Q: What does r²SCAN give for KNaPO₃F (space group P2₁/m)?
A: The conventional cell volume is 212.2 Å³ and the number of formula units Z is 2.

Q: What does GGA-PBE give for Nb (space group Im3̄m)?
A: The unit cell volume is 36.19 Å³, the number of atoms in the cell is 2 and the volume per atom is 18.10 Å³.

Task: estimate the r2SCAN+rVV10 result for ScIn₂S₄ (space group P3̄m1).
Answer: unit-cell volume 342.3 Å³, number of atoms in the cell 14 and volume per atom 24.45 Å³

Task: estimate the PET-OMAD-S (machine-learned potential) result for ScTiP₂ (space group P4/mmm).
Answer: unit cell volume 65.17 Å³, number of formula units Z 1 and volume per atom 16.29 Å³